crystal; symmetry; case; functional; remark; result
Al4NAs2Bi; I-4, No. 82; -; AM05; -; N(E) within ~0.2 eV of E_F 0.121 states/eV per atom
Pd4Ag3Au2; C2/m, No. 12; -; r2SCAN; -; "absorption cross section per unit volume of a small sphere in water from 400 to 700 nm 20 μm²/μm³; absorption cross section per unit volume of a small sphere in water from 700 to 1350 nm 5.4 μm²/μm³"
DyCuOSe; P4/nmm; -; r2SCAN; -; ΔE_f -2.21 eV/atom
YBiRu2O7; Imma; -; r2SCAN; -; paramagnetic Curie–Weiss temperature -469 K
w-AlN; -; Li incorporated on the Al sublattice adjacent to C incorporated on the N sublattice (Li(Al)–C(N)); PBE0; "C_N–Li_Al(+5) can rearrange into a lower defect; C_N–Li_Al(+5) may not be converged; C_N–Li_Al can rearrange into a lower defect; C_N(+4) may not be converged"; pairing energy for (C(N)–Li(Al))⁺⁵ formed from C(N)⁺⁴ + Li(Al)⁺¹ (isolated defects minus complex) 5.83 eV
Sr2ZrVO6; P21/c, No. 14; -; r2SCAN+U; -; "mean Bader charge on strontium atoms 1.62 e; mean Bader charge on zirconium atoms 2.60 e; mean Bader charge on vanadium atoms 2.25 e; mean Bader charge on oxygen atoms -1.35 e"
YBiTe3; P21/m; -; r2SCAN+rVV10; -; electron effective mass m* 0.61 mₑ
beta-As2Te3; R-3m; electrons; r2SCAN + SOC; The undoped crystal's own electrons and holes change the coefficient by 10 μV/K or more up to 10¹⁸ per cm³ at 300 K, up to 10¹⁹ at 600 K and up to 10²⁰ at 900 K, and the second set's often at heavier doping and lower temperature too. Those values hang on the gap, and on giving electrons and holes the same relaxation time. r2SCAN usually makes a gap too narrow. HSE06 gives these bands a gap of 0.38 eV; "thermoelectric power at room temperature and a carrier density of 1e+18 cm⁻³ -357 μV/K; thermoelectric power at room temperature and a carrier density of 1e+19 cm⁻³ -197 μV/K; thermoelectric power at room temperature and a carrier density of 1e+20 cm⁻³ -98 μV/K; thermoelectric power at room temperature and a carrier density of 1e+21 cm⁻³ -43 μV/K"
TiMoTaC3; P3m1; at 4 GPa; vdW-DF3-opt2; -; cell volume per atom 10.3 Å³ per atom
rocksaline MgMoN2; -; -; r2SCAN + SOC; The undoped crystal's own electrons and holes change the coefficient by 10 μV/K or more up to 10¹⁸ per cm³ at 900 K, and the second set's often at heavier doping and lower temperature too. Those values hang on the gap, and on giving electrons and holes the same relaxation time. r2SCAN usually makes a gap too narrow. HSE06 gives these bands a gap of 1.24 eV; "undoped electrical conductivity over relaxation time at 600 K 0.0028 ×10¹⁸ per Ω m s; undoped electrical conductivity over relaxation time at 900 K 0.069 ×10¹⁸ per Ω m s"
amorphous Hf-La-Zr-O (cation ratio Hf:La:Zr = 46:39:15); -; -; r2SCAN+rVV10; a learned potential made the glass; "harmonic phonon specific heat at 500 K 0.356 kJ/(kg K); harmonic phonon specific heat at 600 K 0.366 kJ/(kg K)"
LaCuTeS; P21/c, No. 14; missing S atom (V(S)); r2SCAN with HSE06 band edges; further charges may be stable; "double donor level (+2/+1) above E_v 0.55 eV; double donor level (+2/+1) below E_c 0.51 eV; donor level (+1/0) above E_v 0.69 eV; donor level (+1/0) below E_c 0.38 eV"
LaAuSb2; P4/nmm, No. 129; -; PBEsol + SOC; -; energy below which phonons contribute half of the electrical resistivity at 77 K 10 meV
orthorhombic SiS2; Ibam, No. 72; -; r2SCAN+rVV10; -; E(VB) − E(VB−1) 0.81 eV
O1-NiO2; P-3m1, No. 164; -; r2SCAN+U + SOC; The undoped crystal's own electrons and holes change the coefficient by 10 μV/K or more up to 10¹⁸ per cm³ at 900 K, and the second set's often at heavier doping and lower temperature too. Those values hang on the gap, and on giving electrons and holes the same relaxation time. HSE06 gives these bands a gap of 2.48 eV; Seebeck coefficient at zero doping and T = 900 K -404 μV/K
Nb5B2S2; Cmce, No. 64; -; r2SCAN; -; "reflectivity (450 nm) 52 %; reflectivity (550 nm) 50 %; reflectivity (633 nm) 52 %; reflectivity (650 nm) 52 %"
CaCoIrSi2; I-4m2, No. 119; -; r2SCAN; -; "ħΩ_p 4.3 eV; rms Fermi velocity 0.62 ×10⁶ m/s; Allen–Dynes logarithmically averaged phonon energy 25 meV; Allen–Dynes root-mean-square phonon frequency ω_2 31 meV; λ⟨ω²⟩ 190 meV²; energy below which phonons contribute 50% of the EPC constant λ 24 meV"
Ag2HgSnTeSe3; Cm, No. 8; (111) facet; r2SCAN; -; specific surface energy 0.30 J/m2
HgCoBr4; P-42c, No. 112; -; r2SCAN+U+rVV10; -; net magnetic moment μ 0.50 Bohr magnetons per atom
Mn3Ni7Ge2; I4/mmm; -; r2SCAN; -; ΔE_f -0.26 eV/atom
Cs3B6H12S4Br; P63mc, No. 186; -; r2SCAN; -; "mean Bader basin volume V_Bader of Cs 38.3 Å3; mean Bader basin volume V_Bader of B 3.4 Å3; mean Bader basin volume V_Bader of H 10.8 Å3; mean Bader basin volume V_Bader of S 25.9 Å3; mean Bader basin volume V_Bader of Br 44.9 Å3"
CoNi3; R-3m, No. 166; -; r2SCAN; -; min. optical phonon freq. at Γ (imag. as negative) 106.2 cm^-1
B31 RhSi; -; electrons; r2SCAN + SOC; The undoped crystal's own electrons and holes change the coefficient by 10 μV/K or more up to 10²¹ per cm³ at 300 K, up to 10²¹ at 600 K and up to 10²¹ at 900 K, and the second set's often at heavier doping and lower temperature too. Those values hang on the overlap, and on giving electrons and holes the same relaxation time. HSE06 gives these bands no gap; "highest power factor normalised by the relaxation time at room temperature 3.0 ×10¹⁰ W/(m K² s); highest power factor normalised by the relaxation time at 600 K 5.9 ×10¹⁰ W/(m K² s); highest power factor normalised by the relaxation time at 900 K 8.9 ×10¹⁰ W/(m K² s)"
La8Mg2Zn; C2/m; -; r2SCAN; -; "modulus of rigidity 16.0 GPa; modulus of elasticity in tension 41.1 GPa; transverse contraction ratio 0.28; density 5.53 g/cm^3; bulk modulus B 31.8 GPa; universal anisotropy 1.4"